r2SCAN meta-GGA run on ordered Mg₀.₅Hg₀.₅PbAs₂ (I-4, tetragonal), (001) plane strained biaxially by -0.5% finished: strain along the (001) plane normal = 0.595 %